We ran DFT-r2SCAN on Hf₆O (P-31m) and found that its real part of the dielectric function at 633 nm is 7.1 and its optical dielectric constant (imaginary part, 633 nm) is 21. We ran DFT-r2SCAN on Mn migration by the interstitial mechanism in AlAs (F-43m) (zinc-blende, charge +2, unpaired electrons: 5) and found that its barrier to long-range migration in three dimensions is 0.90 eV. We ran r2SCAN+rVV10 on IrOs₃Te₈ (R-3) and found that its shear modulus is 97.4 GPa and its Young modulus is 238 GPa. When RbH₃P₂O₆ (P-1) is calculated with DFT-r2SCAN, the ⟨V_Bader⟩(Rb) is 27.9 Å^3, the ⟨V_Bader⟩(H) is 1.2 Å^3, the ⟨V_Bader⟩(P) is 5.7 Å^3 and the ⟨V_Bader⟩(O) is 18.7 Å^3.